{"compound": "Na2PtSe2", "space_group": "Cmc21, no. 36", "method": "HSE06+D3", "conventional cell volume (20 atoms) [Å³]": 415.4}
{"compound": "KTaO3", "space_group": "Pm-3m, no. 221", "method": "revTPSS", "conventional cell volume (5 atoms) [Å³]": 64.58, "volume per atom [Å³]": 12.92}